Computed values

r2SCAN+rVV10 run on C7H11NO4 (space group P21, monoclinic) finished: ΔEf = -0.44 eV per atom